DFT results

Sc5Co2In4 (space group No. 55) | r2SCAN, with independent particles | film extinction coefficient at 365 nm: 2.73 | film n at 365 nm: 2.30
HfTiSb (space group I4/mmm) | r2SCAN, with independent particles | film extinction coefficient at 365 nm: 2.09 | film n at 365 nm: 2.64